{"formula": "ordered AlP0.5As0.5", "sg": "No. 156", "xc": "DFT-HSE06", "remark": "without LO-TO splitting", "top optical phonon [cm-1]": 470}
{"formula": "Ge-fresnoite (TiBa2Ge2O8)", "sg": "No. 100", "xc": "DFT-r2SCAN", "remark": "without LO-TO splitting", "top optical phonon [cm-1]": 901}
{"formula": "Ni20Mn3P6", "sg": "No. 225", "xc": "DFT-r2SCAN", "remark": "without LO-TO splitting", "top optical phonon [cm-1]": 464}
{"formula": "Rh2Re", "sg": "No. 71", "xc": "HISS", "remark": "without LO-TO splitting", "top optical phonon [cm-1]": 256}